{"formula": "MgHgTe2", "sg": "R3m", "xc": "r2SCAN+rVV10", "lattice thermal conductivity along a at 300 K by the Boltzmann equation in r2SCAN [W/(m K)]": 1.77, "lattice thermal conductivity along b at 300 K by the Boltzmann equation in r2SCAN [W/(m K)]": 1.77, "lattice thermal conductivity along c at 300 K by the Boltzmann equation in r2SCAN [W/(m K)]": 1.13, "free path beyond which half of the heat is carried at 300 K by the Boltzmann equation in r2SCAN [nm]": 16.8, "mean lattice thermal conductivity with one isotope of each element at 300 K by the Boltzmann equation in r2SCAN [W/(m K)]": 1.57, "share of the heat-carrying phonons' scattering that is by four-phonon collisions at 300 K by the Boltzmann equation in r2SCAN [%]": 34.0}
{"formula": "corundum-type Mg4Ta2O9", "sg": "P-3c1", "xc": "r2SCAN+rVV10", "lattice thermal conductivity along a at 300 K by the Boltzmann equation in r2SCAN [W/(m K)]": 8.19, "lattice thermal conductivity along b at 300 K by the Boltzmann equation in r2SCAN [W/(m K)]": 8.19, "lattice thermal conductivity along c at 300 K by the Boltzmann equation in r2SCAN [W/(m K)]": 9.19, "free path beyond which half of the heat is carried at 300 K by the Boltzmann equation in r2SCAN [nm]": 79.1, "mean lattice thermal conductivity with one isotope of each element at 300 K by the Boltzmann equation in r2SCAN [W/(m K)]": 8.60, "share of the heat-carrying phonons' scattering that is by four-phonon collisions at 300 K by the Boltzmann equation in r2SCAN [%]": 3.5}